## Li4IrO4 (C2/m)
DFT-PBEsol results
remark: not the ground state
unit cell volume: 214.5 Å³
number of atoms in the cell: 18

## PtF2 (P42/mnm)
PET-OMat-S (machine-learned potential) results
remark: doubtful: it relaxed to a cell whose proportions differ from the given one's by over 8%
unit cell volume (Z = 2): 88.41 Å³
volume per atom: 14.74 Å³

## MoBiF6 (R-3)
DFT-PBEsol results
unit cell volume (hexagonal axes): 415.0 Å³
number of formula units Z: 3

## ScAu (Pm-3m)
PBE0 results
unit cell volume (2 atoms): 39.04 Å³

## Cr5Ge3 (I4/mcm)
DFT-r2SCAN results
unit cell volume (Z = 4): 470.7 Å³

## NaBa3Sm3Si6O20 (Ama2)
DFT-r2SCAN results
unit cell volume: 1979 Å³
number of atoms in the cell: 132

## SrSn2Cl6 (P212121)
r²SCAN+rVV10 results
unit cell volume (36 atoms): 925.6 Å³

## MgIn2GeN4 (I-42m)
DFT-r2SCAN results
unit cell volume (Z = 2): 217.6 Å³

## V2RhPt (Cmmm)
DFT-r2SCAN results
unit cell volume (Z = 2): 110.6 Å³
volume per atom: 13.83 Å³

## AsS2 (C2/m)
DFT (LDA) results
unit cell volume: 252.1 Å³
number of atoms in the cell: 12

## Sr5Tl3 (I4/mcm)
DFT-r2SCAN results
unit cell volume (32 atoms): 1259 Å³

## ordered Ba0.5Sr0.5O (P4/mmm)
r²SCAN+rVV10 results
unit cell volume (4 atoms): 76.53 Å³

## La3Pt6CuAu2 (C2/m)
DFT-HSE06 results
unit cell volume: 458.6 Å³
number of atoms in the cell: 24
volume per atom: 19.11 Å³

## N2S3O5 (Cm)
r²SCAN+D4 results
unit cell volume: 331.6 Å³
number of atoms in the cell: 20

## ordered InSb0.25P0.75 (P-43m)
DFT-r2SCAN results
unit cell volume: 223.5 Å³
number of atoms in the cell: 8

## CdPbSnS3 (Pm)
PET-MAD-S 1.6 (machine-learned potential) results
unit cell volume: 298.9 Å³
number of formula units Z: 2

## ScAl3N4 (P3m1)
DFT-PBEsol results
unit cell volume: 90.75 Å³
number of atoms in the cell: 8

## CsCoC4O4 (I-4)
PET-OMat-S (machine-learned potential) results
unit cell volume (20 atoms): 393.5 Å³
volume per atom: 19.68 Å³

## WMoCSi (P3m1)
DFT-PBE results
unit cell volume (4 atoms): 50.70 Å³

## NaBiFe2O5 (P4/mmm)
r²SCAN+U results
unit cell volume (Z = 1): 114.8 Å³

## TiRuCN (R3m)
revTPSS results
unit cell volume (hexagonal axes, 12 atoms): 120.0 Å³
volume per atom: 9.998 Å³

## body-centered cubic La
DFT-PBEsol results
unit cell volume (2 atoms): 69.58 Å³

## Cs4BaBr6 (R-3c)
DFT-PBE results
unit cell volume (hexagonal axes): 3152 Å³
number of atoms in the cell: 66

## MnPd5Si (P4/mmm)
DFT (LDA) results
unit cell volume: 99.30 Å³
number of formula units Z: 1